DFT results

PBEsol predicts that HgTl2SnBr4 (space group C2/m, no. 12) has an electron effective mass of 0.29 m0.